Compound	Space group	Theory	Plasma energy ħω_p [eV]	vF,rms [×10⁵ m/s]	Product of resistivity and mean free path [×10⁻¹⁶ Ω m²]	Lowest Drude plasma frequency [eV]	Largest principal value of ωp [eV]	ρλ product along the best axis [×10⁻¹⁶ Ω m²]
trigonal Sn₇In₂	P3̄1m	r²SCAN	9.02	13.3	8.43	8.30	9.36	7.93
tetragonal GaYGe	I4₁md	r²SCAN	2.72	4.77	34.5	2.70	2.74	33.4
orthorhombic Zn₃Au₂Y₃	Cmcm	r²SCAN	3.10	3.20	18.2	2.51	3.93	12.4
rhombohedral Ga₈Zn₆Ag	R3̄	r²SCAN	6.29	8.93	11.9	6.23	6.41	11.6